First-principles data

[optB86b-vdW] trigonal PtTeSe (P3m1): ρ = 9.84 g cm⁻³, formation energy with respect to competing phases = 7 meV per atom, DOS(EF) = 0.35 per eV per atom
[r²SCAN+rVV10] rock-salt CaTe (Fm-3m): ρ = 4.35 g cm⁻³, formation energy with respect to competing phases = -998 meV per atom, cohesive energy = 4.29 eV atom⁻¹; vs experimental value: density 4.33 g/cm³ (B1), cohesive energy 662 kJ/mol (heats of formation)